Simulation summary

| formula | symmetry | functional | magnetic moment per atom [μB/atom] |
|---|---|---|---|
| monoclinic Cs3LiCr2Cl9 | C2/m | r2SCAN+U+rVV10 | 0.47 |